DFT results

tetragonal Nb₅AlSb₂ (I4/mcm, #140)
functional: DFT-r2SCAN
resistivity times mean free path along worst axis: 25.2 ×10⁻¹⁶ Ω m²